Formula & Symmetry & Functional & Result \\
\hline
CsGaCr$_2$O$_8$ & No. 12 & r2SCAN & effective electron mass in the b direction 2.6 m_e; effective mass of electrons along the crystallographic a axis 3.6 m_e \\
C2H4O2N2 & P21/c & r2SCAN+rVV10 & electron effective mass along c 1.1 m_e; effective electron mass in the b direction 1.1 m_e; m$_e$* (⊥ bc) 1.8 m_e \\
C$_{13}$H$_{19}$BO$_3$ & No. 2 & r2SCAN+rVV10 & electron effective mass at 6° from the a axis 4.6 m_e; electron effective mass at 14° from [01$\bar{1}$] 16 m_e; effective mass of electrons (23° from the normal to the a–c plane) 31 m_e \\
C$_{11}$H$_8$N$_3$NiS$_4$ & No. 2 & r2SCAN+rVV10 & electron effective mass at 22° from [1$\bar{1}$0] 14 m_e; electron effective mass at 11° from [01$\bar{1}$] 21 m_e \\
LiPb$_2$B$_5$O$_{10}$ & No. 11 & r2SCAN & conduction-band effective mass at 11° from the normal to the (001) plane 0.72 m_e; effective electron mass in the b direction 0.73 m_e; electron effective mass at 11° from the a axis 0.78 m_e \\
Sr$_2$ZrVO$_6$ & No. 2 & r2SCAN+U & effective mass of electrons along the crystallographic a axis 0.70 m_e; electron effective mass at 14° from [11$\bar{1}$] 8.0 m_e \\
KLuSiS4 & P21 & r2SCAN & effective electron mass in the b direction 0.81 m_e; electron effective mass at 2° from the a axis 0.99 m_e; conduction-band effective mass at 2° from the normal to the (001) plane 10 m_e \\
KAs$_2$F$_7$ & No. 14 & r2SCAN+rVV10 & electron effective mass along c 1.5 m_e; effective electron mass in the b direction 4.0 m_e; m$_e$* (⊥ bc) 34 m_e \\
BaYAgS3 & P21/m & r2SCAN+rVV10 & effective electron mass in the b direction 0.33 m_e; electron effective mass at 5° from the a axis 0.40 m_e; conduction-band effective mass at 5° from the normal to the (001) plane 2.2 m_e \\
delafossite PrCuO$_2$ & - & r2SCAN & in-plane electron effective mass m*$_{ab}$ 0.61 m_e; electron effective mass along c 0.71 m_e \\
Li2(BH4)(NH2) & R-3 & r2SCAN & in-plane electron effective mass m*$_{ab}$ 0.77 m_e; electron effective mass along c 0.95 m_e \\
Ca$_4$MnN$_4$ & No. 62 & r2SCAN & effective mass of electrons along the crystallographic a axis 6.9 m_e; effective electron mass in the b direction 8.8 m_e \\
PbPaUS$_6$ & No. 163 & r2SCAN+rVV10 & in-plane electron effective mass m*$_{ab}$ 20 m_e \\
MnCrSnO$_6$ & No. 102 & r2SCAN+U & in-plane electron effective mass m*$_{ab}$ 11 m_e \\
Cs$_3$Li$_2$PbF$_9$ & No. 164 & r2SCAN & in-plane electron effective mass m*$_{ab}$ 1.3 m_e; electron effective mass along c 2.9 m_e \\
Rb$_2$K$_2$Sb$_2$O$_5$ & No. 8 & r2SCAN & conduction-band effective mass at 21° from the normal to the (001) plane 1.3 m_e; effective electron mass in the b direction 1.5 m_e; electron effective mass at 14° from [10$\bar{1}$] 2.0 m_e \\
Ga$_4$Sb$_3$As & No. 121 & r2SCAN+rVV10 & in-plane electron effective mass m*$_{ab}$ 0.072 m_e; electron effective mass along c 0.073 m_e \\
BaYCuFeO$_5$ & No. 99 & r2SCAN+U & in-plane electron effective mass m*$_{ab}$ 0.65 m_e \\
RbBiCuBr$_6$ & No. 1 & r2SCAN+rVV10 & effective electron mass in the b direction 8.1 m_e \\
Na2Ni5O10 & P-1 & r2SCAN+U & CB effective mass m$_e$* at 12° from the a* direction 5.1 m_e; electron effective mass at 11° from [011] 6.6 m_e; electron effective mass at 7° from [01$\bar{1}$] 12 m_e \\
LiNbI$_6$ & No. 12 & r2SCAN+rVV10 & CB effective mass m$_e$* at 3° from the a* direction 0.88 m_e; effective electron mass in the b direction 1.3 m_e; effective electron mass at 3° to the c direction 1.6 m_e \\
HgZnI$_2$ & No. 67 & r2SCAN+rVV10 & effective mass of electrons along the crystallographic a axis 0.24 m_e; effective electron mass in the b direction 0.49 m_e; electron effective mass along c 0.59 m_e \\
C$_{11}$H$_{12}$NO$_5$P & No. 4 & r2SCAN+rVV10 & effective electron mass in the b direction 2.4 m_e; electron effective mass at 7° from the a axis 6.0 m_e; conduction-band effective mass at 7° from the normal to the (001) plane 22 m_e \\
OsBr$_6$F$_2$ & No. 14 & r2SCAN+rVV10 & CB effective mass m$_e$* at 16° from the a* direction 0.90 m_e; effective electron mass in the b direction 3.1 m_e \\